Computed values

Crystal, Space group, Theory, Result
MgSnO2, P4mm, LDA, unit cell volume (12 atoms) 196.8 Å³
Cr1 Na1 O4 Rb1, P-3, r²SCAN, unit cell volume 253.1 Å³; number of formula units Z 2
CsRb5BaSi8O20, Pc, r²SCAN, unit cell volume 1148 Å³; number of atoms in the cell 70; volume per atom 16.40 Å³
Au3VTe4, P-43m, LDA, unit cell volume (Z = 1) 226.0 Å³
Re1 S4 W1, P-6m2, rev-vdW-DF2, unit cell volume (Z = 1) 107.0 Å³
B4 Cr1 Y1, Cmmm, r²SCAN, unit cell volume 236.4 Å³; number of atoms in the cell 24
O9 Sr3 W2, C2/c, r²SCAN, unit cell volume (Z = 4) 724.1 Å³; volume per atom 12.93 Å³
In1 Li1 O4 Sn1, Pmc2_1, SevenNet-l3i5 (machine-learned potential), unit cell volume 176.6 Å³; number of formula units Z 2; volume per atom 12.61 Å³
Cs3Bi7Se12, Cm, r²SCAN+rVV10, unit cell volume (44 atoms) 1455 Å³; volume per atom 33.06 Å³
GdPd2Ga3, P6/mmm, PET-OMat-S (machine-learned potential), unit cell volume 108.5 Å³; number of formula units Z 1
C4 Ti3 W1, Pm-3m, MACE-MPA-0 (machine-learned potential), unit cell volume 81.14 Å³; number of atoms in the cell 8; volume per atom 10.14 Å³
Cs1 F3 Tl1, Fm-3m, HSE06, unit cell volume (Z = 8) 905.6 Å³
Mg1 N4 Ta2 Y1, Pnnm, r²SCAN, unit cell volume 179.8 Å³; number of atoms in the cell 16; volume per atom 11.24 Å³
C15 RbBi2, -, MACE-MPA-0 (machine-learned potential), unit cell volume 915.0 Å³; number of atoms in the cell 24
B4 N2 O3, P1, r²SCAN+rVV10, unit cell volume (9 atoms) 83.61 Å³
Hg3 Li3 Nb2 O4, P-3m1, r²SCAN, unit cell volume (12 atoms) 156.7 Å³
C1 Ga3 Ta5, P6_3/mcm, r²SCAN, unit cell volume (18 atoms) 271.6 Å³
NiPd, Pm-3m, revPBE, unit cell volume 27.13 Å³; number of atoms in the cell 2
B1 In1 Li2 S4, Ama2, r²SCAN, unit cell volume (Z = 4) 601.1 Å³
Cu5 Ge1 Zn2, I4/mmm, revTPSS, unit cell volume 194.6 Å³; number of atoms in the cell 16
MnP-type CrP, -, GGA-PBEsol, unit cell volume (8 atoms) 93.80 Å³
In4AlP3Sb2, Cm, SevenNet-0 (machine-learned potential), unit cell volume 574.5 Å³; number of formula units Z 2; volume per atom 28.72 Å³
S2 Se2 Te1 Zr1, P-1, PET-MAD-S 1.6+D3(BJ) (machine-learned potential), unit cell volume 303.2 Å³; number of formula units Z 2; volume per atom 25.27 Å³
SrCa3IrO6, C2, r²SCAN, unit cell volume 584.8 Å³; number of atoms in the cell 44